DFT results

crystal, space group, method, result
HgCdS₂, Pna2₁, PET-OMat-S (machine-learned potential), volume of the conventional unit cell 425.4 Å³; number of formula units Z 4
In4PAs3, Pmm2, MACE-MPA-0+D3(BJ) (machine-learned potential), conventional cell volume 223.5 Å³; number of formula units Z 1
Ta3Pd, Pm-3n, r²SCAN, unit-cell volume (Z = 2) 138.2 Å³
CdSrBaP₂, Cmc2₁, GGA-PBEsol, unit cell volume (20 atoms) 550.3 Å³
Al₃Ga₅N₇As, P3m1, MACE-MPA-0 (machine-learned potential), volume of the unit cell 199.6 Å³; number of atoms in the cell 16
Bi₃Sb₂S, C2/m, PET-OMat-S (machine-learned potential), volume of the conventional unit cell 365.8 Å³; number of formula units Z 2; volume per atom 30.48 Å³
Pb₇S₄Se₃, R3m, GGA-PBE, cell volume V (hexagonal axes) 1187 Å³; number of atoms in the cell 42; volume per atom 28.26 Å³
ordered YMg₁.₅Cd₂.₅, Amm2, GGA-PBEsol, unit cell volume 472.9 Å³; number of atoms in the cell 20
Al₂BiScO₆, I4̄2m, SevenNet-0 (machine-learned potential), volume of the conventional unit cell 205.6 Å³; number of formula units Z 2
Y8Fe, P-62m, SevenNet-l3i5 (machine-learned potential), unit cell volume (9 atoms) 267.5 Å³; volume per atom 29.72 Å³
ordered Ge₂.₅Si₀.₅N₄, R3̄m, GGA-PBEsol, "unit-cell volume (hexagonal axes, 42 atoms) 405.7 Å³"
SnRhNb half-Heusler, -, B1WC, unit cell volume (Z = 4) 227.7 Å³
InCuCa₂, Pnma, r²SCAN, unit-cell volume 440.2 Å³; number of atoms in the cell 16
W4SeTe7, Pm, PBE+D3(BJ), unit cell volume 289.9 Å³; number of formula units Z 1; volume per atom 24.16 Å³
LiRb₂AsF₆, Fm3̄m, GGA-PBEsol, volume of the unit cell 583.6 Å³; number of formula units Z 4; volume per atom 14.59 Å³
Zn₂MgSSe₂, Imm2, r²SCAN, conventional cell volume 272.8 Å³; number of atoms in the cell 12; volume per atom 22.73 Å³
Pt₃Ca₄, R3̄m, MACE-MPA-0 (machine-learned potential), "unit cell volume (hexagonal axes, Z = 3) 508.4 Å³"
Ti₃Te₄, P6₃/m, GGA-PBEsol, unit cell volume (Z = 2) 353.4 Å³
PdCo₂Fe₄Mn, I4/mmm, rVV10, cell volume V (16 atoms) 199.8 Å³
hcp Ag, -, GGA-PBEsol, volume of the conventional unit cell (2 atoms) 33.42 Å³
Na₃LiMgS₃O₁₂, Ia3̄, r²SCAN, cell volume 1726 Å³; number of atoms in the cell 160
Y6Ni13Al4, Im-3m, r²SCAN, unit-cell volume 713.5 Å³; number of atoms in the cell 46
LaOS, C2/m, r²SCAN, cell volume 248.2 Å³; number of formula units Z 4; volume per atom 20.68 Å³
Nb₂CP, P6₃/mmc, r²SCAN, unit cell volume (Z = 2) 109.3 Å³; volume per atom 13.66 Å³
IrNi₃Ca₂, R3̄m, r²SCAN, unit cell volume (hexagonal axes) 281.7 Å³; number of formula units Z 3
ordered Zr₀.₇₅Ti₀.₂₅O₂, Amm2, GGA-PBEsol, volume of the conventional unit cell 258.8 Å³; number of atoms in the cell 24
NbMnI₆, P312, r²SCAN+U+rVV10, conventional cell volume (Z = 1) 292.1 Å³; volume per atom 36.51 Å³
Sc₈Ni₂BaO₁₅, Cmc2₁, r²SCAN+U, volume of the conventional unit cell 1252 Å³; number of atoms in the cell 104
Re₂W₃Ba₈O₂₄, R3̄m, r²SCAN, volume of the unit cell (hexagonal axes) 1633 Å³; number of formula units Z 3
Rh₂PrB₂C, I4/mmm, r²SCAN, unit cell volume 153.4 Å³; number of atoms in the cell 12
Al₃Ga₂NiSc₃, P6̄2m, GGA-PBEsol, volume of the unit cell (Z = 1) 150.4 Å³
AlCa₃Ge₂, Pnma, r²SCAN, volume of the unit cell (Z = 4) 623.3 Å³; volume per atom 25.97 Å³